Simulation summary

r2SCAN+rVV10 gives a film of Immm LiC (101) on F-43m gallium arsenide (110) an interface separation energy of 0.54 J m-2, a shortest interfacial contact distance of 2.03 Å and an interface dipole (ID) of -1.30 eV.

r2SCAN+rVV10 predicts that a film of Fm-3m calcium (110) on Pnma Ca3SiO (100) (remark: this method failed a lab check: work of separation) has an interface separation energy of 1.05 J m-2.

r2SCAN+rVV10 gives a film of P63/mmc manganese telluride (10-10) on I41/amd zirconium silicate (100) an interface separation energy of 0.318 J m-2, a shortest interfacial contact distance of 2.09 Å and an interface dipole (ID) of 0.588 eV.

r2SCAN+rVV10 gives a film of P42/mnm iridium oxide (110) on Pnma Ru4Si3 (001) an interface separation energy of 2.91 J m-2, a shortest interfacial contact distance of 1.64 Å and a contact potential difference Φ(IrO2) − Φ(Ru4Si3) of 1.55 eV.

r2SCAN+rVV10 predicts that P212121 ZnO2H2(001) on P42/mnm MgF2(100) has an interface separation energy of 1.12 J m-2, a shortest interfacial contact distance of 2.01 Å and an interface dipole (ID) of -0.670 eV.

r2SCAN+rVV10 predicts that a film of I-43d thorium(IV) phosphide (110) on I-42d copper aluminum ditelluride (110) has an interface separation energy of 1.12 J m-2, a shortest interfacial contact distance of 2.30 Å and an interface dipole (ID) of -0.510 eV.

r2SCAN+rVV10 predicts that Pnma NiSi(111) on I4/mmm Ba2PbO4(001) (remark: this method failed a lab check: work of separation) has an interface separation energy of 1.82 J m-2.

r2SCAN+rVV10 gives a film of P4/mmm TaRu (111) on P-3m1 Rb2PtC2 (10-10) (remark: this method failed a lab check: work of separation) an interface separation energy of 1.41 J m-2.

r2SCAN+rVV10 predicts that a film of Fm-3m nickel (100) on Pca21 hafnium oxide (100) (remark: this method failed a lab check: work of separation) has an interface separation energy of 2.00 J m-2.

r2SCAN+rVV10 gives a film of R-3m cesium oxide (10-14) on Fm-3m lithium hydride (100), fit 2 an interface separation energy of 0.503 J m-2, a shortest interfacial contact distance of 1.89 Å and an interface dipole (ID) of -1.91 eV.

r2SCAN+rVV10 predicts that a film of Fm-3m zirconium carbide (100) on R3m germanium telluride (11-20) (remark: this method failed a lab check: work of separation) has an interface separation energy of 1.23 J m-2.

r2SCAN+rVV10 predicts that a film of P-31m lithium hexafluorozirconate (10-10) on P212121 germanium difluoride (011), fit 2 has an interface separation energy of 0.360 J m-2, a shortest interfacial contact distance of 2.00 Å and an interface dipole (ID) of -0.0991 eV.

r2SCAN+rVV10 predicts that a lead (111)/TaN-ended tungsten carbide-structured tantalum nitride (10−11) stack has a work of interfacial separation per unit area of 1.47 J m-2, an adhesion energy W_ad (capped at twice the metal's surface energy) of 0.93 J m-2, a wetting angle of 0 ° and an interfacial separation of 2.52 Å.

r2SCAN+rVV10 predicts that a film of P42/mmc platinum(II) sulfide (100) on I4/mcm thallium indium ditelluride (110) has an interface separation energy of 0.92 J m-2, a shortest interfacial contact distance of 2.63 Å and an interface dipole (ID) of 1.23 eV.

r2SCAN+rVV10 predicts that a film of C2/m titanium monoxide (201) on P63/mmc PtSn (10-10), fit 2 has an interface separation energy of 2.15 J m-2, a shortest interfacial contact distance of 2.25 Å and a contact potential difference Φ(TiO) − Φ(PtSn) of -1.52 eV.

r2SCAN+rVV10 predicts that a film of P-3m1 magnesium iodide (0001) on Fm-3m lithium oxide (111) has an interface separation energy of 0.204 J m-2, a shortest interfacial contact distance of 2.97 Å and an interface dipole (ID) of -0.0312 eV.

r2SCAN+rVV10 predicts that a film of Fm-3m strontium oxide (100) on Pnma Cd2GeAs4 (101), fit 2 has an interface separation energy of 0.559 J m-2, a shortest interfacial contact distance of 2.19 Å and an interface dipole (ID) of -1.68 eV.

r2SCAN+rVV10 gives P4/nmm ZrSiS(001) on P4/nmm ZrS(001) an interface separation energy of 1.35 J m-2, a shortest interfacial contact distance of 2.76 Å and a contact potential difference Φ(ZrSiS) − Φ(ZrS) of 1.49 eV.

r2SCAN+rVV10 predicts that a film of F-43m YNiSb (110) on P42/nmc zirconia (100) has an interface separation energy of 1.46 J m-2, a shortest interfacial contact distance of 1.94 Å and an interface dipole (ID) of 0.738 eV.

r2SCAN+rVV10 predicts that a film of P-4m2 AlGaAs2 (100) [zincblende (110)] on Imma silicon triboride (110) has an interface separation energy of 1.82 J m-2, a shortest interfacial contact distance of 2.06 Å and an interface dipole (ID) of 0.497 eV.

r2SCAN+rVV10 gives a film of R-3m NaErS2 (0001) on R-3m KErS2 (0001) an interface separation energy of 1.31 J m-2, a shortest interfacial contact distance of 3.01 Å and an interface dipole (ID) of 1.54 eV.

r2SCAN+rVV10 predicts that Fm-3m K2PdCl6(111) on Fd-3m Ge(111) has an interface separation energy of 1.06 J m-2, a shortest interfacial contact distance of 2.28 Å and an interface dipole (ID) of 1.28 eV.

r2SCAN+rVV10 gives a film of P63/mmc titanium aluminum carbide 312 (0001) on P4/nmm neodymium oxychloride (001) (remark: this method failed a lab check: work of separation) an interface separation energy of 1.25 J m-2.

r2SCAN+rVV10 gives a film of Fm-3m calcium (111) on P21/m Pt6Si5 (001) an interface separation energy of 2.59 J m-2, a shortest interfacial contact distance of 2.77 Å and a contact potential difference Φ(Ca) − Φ(Pt6Si5) of -2.28 eV.

r2SCAN+rVV10 gives a film of Pm-3m TaIr3 (110) on F-43m aluminum arsenide (110) (remark: this method failed a lab check: work of separation) an interface separation energy of 3.53 J m-2.

r2SCAN+rVV10 gives a film of Pm-3m MgPd (100) on Pmn21 copper cadmium germanium sulfide (010) (remark: this method failed a lab check: work of separation) an interface separation energy of 1.30 J m-2.

r2SCAN+rVV10 gives a film of Fm-3m tantalum nitride (100) on P-3m1 BaMg2Sb2 (10-11) (remark: this method failed a lab check: work of separation) an interface separation energy of 0.91 J m-2.

r2SCAN+rVV10 gives a film of F-43m cadmium sulfide (111)A on R-3m Sb2Te2Se (0001) an interface separation energy of 0.37 J m-2, a shortest interfacial contact distance of 3.17 Å and an interface dipole (ID) of 0.47 eV.

r2SCAN+rVV10 gives a film of P-3m1 zirconium ditelluride (0001) on R-3c alumina (0001) (remark: this method failed a lab check: work of separation) an interface separation energy of 0.392 J m-2.

r2SCAN+rVV10 gives a film of R-3m KErS2 (10-14) on P63/m Ca5P3O12F (10-11) an interface separation energy of 0.83 J m-2, a shortest interfacial contact distance of 2.19 Å and an interface dipole (ID) of 0.82 eV.

r2SCAN+rVV10 gives Fm-3m Pt(100) on Fm-3m MnO(100) (remark: this method failed a lab check: work of separation) an interface separation energy of 2.29 J m-2.

r2SCAN+rVV10 predicts that a film of Pm-3m cobalt aluminide (111) on Fm-3m zirconia (111) (remark: this method failed a lab check: work of separation) has an interface separation energy of 1.79 J m-2.